{"formula": "Sc2GaB2", "sg": "Cmmm", "xc": "r²SCAN", "wavelength (dip in reflectance) [nm]": 670, "reflectance (dip in reflectance) [%]": 42}
{"formula": "antimony arsenide (SbAs)", "sg": "R3̄m, #166", "xc": "r2SCAN+rVV10", "energy of formation [eV per atom]": 0.00}